DFT results

1. 3R-WS₂ (space group R3m, #160): r2SCAN+rVV10 lowest optical phonon frequency 299 cm^-1, highest Γ-point phonon frequency including LO–TO splitting 438 cm^-1
2. BiTlTe₂ (space group R3̄m, #166): r2SCAN+rVV10 lowest optical phonon frequency 46 cm^-1, highest Γ-point phonon frequency including LO–TO splitting 130 cm^-1, frequency ω for in-phase motion of thallium and its periodic copies 45 cm^-1
3. CuLiF₄ (space group I4/mcm, #140): r2SCAN+rVV10 lowest optical phonon frequency 48 cm^-1, highest Γ-point phonon frequency including LO–TO splitting 694 cm^-1, frequency ω for in-phase motion of lithium and its periodic copies 224 cm^-1
4. ScBiPbSe₄ (space group P2/m, #10): r2SCAN+rVV10 lowest optical phonon frequency 24 cm^-1, highest Γ-point phonon frequency including LO–TO splitting 247 cm^-1
5. HgNbVO6 (space group Cm): r2SCAN+D4 lowest optical phonon frequency -38 cm^-1, highest Γ-point phonon frequency including LO–TO splitting 981 cm^-1
6. PbICl (space group Pnma): r2SCAN+rVV10 lowest optical phonon frequency 14 cm^-1, highest Γ-point phonon frequency including LO–TO splitting 205 cm^-1
7. Ra2SrCl6 (space group I4/mmm): r2SCAN+rVV10 lowest optical phonon frequency 39 cm^-1, highest vibrational frequency 207 cm^-1
8. PdK₆Te₂ (space group Immm, #71): r2SCAN+rVV10 lowest optical phonon frequency 49 cm^-1, highest Γ-point phonon frequency including LO–TO splitting 139 cm^-1